First-principles data

| Crystal | Space group | System | Theory | Remark | Result |
|---|---|---|---|---|---|
| Cs2LiCeAt6 | Fm-3m | - | r2SCAN+rVV10 | - | hull distance 13 meV/atom; volumetric mass density 5.88 g/cm3; energy of formation including the spin-orbit interaction -1.302 eV per atom |
| C18H48GeSi4 | No. 146 | - | r2SCAN+rVV10 | - | first-order pressure coefficient of the electronic gap 150 meV/GPa; calculated hydrostatic deformation potential of the gap (dE_g/dlnV) -1.53 eV; calculated derivative of the smallest direct gap with respect to ln V -1.79 eV; bulk modulus 10.2 GPa |
| CoIrRuTa | No. 47 | - | DFT (r2SCAN) | - | size of the Co NMR quadrupolar coupling CQ 23.4 MHz; highest zero-field quadrupole resonance frequency of the Co nuclei 4.83 MHz; principal component of the electric field gradient at the ruthenium site 4.03 ×10²¹ V/m²; size of the Ru NMR quadrupolar coupling CQ 44.9 MHz; highest zero-field quadrupole resonance frequency of the Ru nuclei 13.2 MHz |
| AsInTeZn | No. 160 | interstitial H (H(i)) | r2SCAN+rVV10 with HSE06 band edges | further charges may be stable | (+1/-1) level relative to the valence band maximum 0.93 eV; (+1/-1) level's depth below the conduction band minimum 0.08 eV |
| YFe10Ge2 | Immm | - | DFT (r2SCAN) | - | bulk modulus 143 GPa |
| As3Cu4O12Pb | No. 2 | - | DFT (r2SCAN) | - | ratio of bulk modulus to shear modulus 2.20; longitudinal sound velocity 4.73 km/s; transverse acoustic velocity 2.51 km/s; vm 2.81 km/s; Debye temperature θD 361 K; minimum lattice thermal conductivity 1.0 W m-1 K-1 |
| As2BiPd4Sr | No. 123 | - | DFT (r2SCAN) | - | NN Pd–As separation 2.52 Å; NN Pd–Bi separation 2.78 Å; NN Sr–Pd separation 3.31 Å |
| celestite (strontium sulfate) | - | - | hybrid DFT (HSE06) | - | calculated bandgap energy 8.02 eV |
| CdRh2Zn | No. 225 | - | hybrid DFT (HSE06) | - | νH 0.331; polycrystalline longitudinal sound velocity 4.809 km/s; polycrystalline transverse sound velocity 2.415 km/s; ΘD (elastic) 327.5 K |
| Cu2O | Pn-3m | Zn on Cu's site next to Zn on Cu's site | hybrid DFT (HSE06) | - | (+2/+1) level relative to the valence band maximum 0.74 eV; (+2/+1) level's depth below the conduction band minimum 1.29 eV; (+1/0) level relative to the valence band maximum 0.78 eV; (+1/0) level's depth below the conduction band minimum 1.25 eV |
| NbIr(110) (P4/mmm)/Cu3VSe4(100) (P-43m) interface | - | - | r2SCAN+rVV10 | this method failed a lab check: work of separation | work of separation (WoS) 2.02 J m⁻² |
| cobalt monoboride (CoB) | No. 62 | at 300 K | DFT (r2SCAN) | - | frequency at 50% cumulative lattice thermal conductivity 150 cm⁻¹; frequency at 90% cumulative lattice thermal conductivity 254 cm⁻¹ |
| Se6Sn2Te | No. 12 | holes | HSE06 with spin–orbit coupling | - | thermoelectric power (TEP) at 300 K with doping of 1e+18 per cubic centimetre 500 μV K⁻¹; thermoelectric power (TEP) at 300 K with doping of 1e+19 per cubic centimetre 305 μV K⁻¹; thermoelectric power (TEP) at 300 K with doping of 1e+20 per cubic centimetre 133 μV K⁻¹; thermoelectric power (TEP) at 300 K with doping of 1e+21 per cubic centimetre 32 μV K⁻¹ |
| Ba3Zn2Ge4 | C2/m | - | DFT (r2SCAN) | - | elastic stiffness constant C44 38.5 GPa; elastic stiffness constant C55 34.5 GPa; elastic stiffness constant C66 39.5 GPa; elastic stiffness constant C15 -1.0 GPa; elastic stiffness constant C25 -1.5 GPa; elastic stiffness constant C35 -5.5 GPa |
| In2MgRh3 | No. 164 | - | DFT (r2SCAN) | - | ε″ (interband, 0.5 eV) 36; ε″ (interband, 0.75 eV) 22; ε″ (interband, 1 eV) 25; ε″ (interband, 1.25 eV) 26; ε″ (interband, 1.5 eV) 22; ε″ (interband, 2 eV) 19 |
| SrLaCuSe3 | P21/m | - | r2SCAN with spin–orbit coupling | - | SOC-induced valence-band spin splitting 0.00 meV; linear spin-splitting coefficient for holes 0.00 eV Å; energy separation of the spin-split conduction bands 0.00 meV; coefficient α of the linear-in-k spin splitting in the conduction band 0.00 eV Å |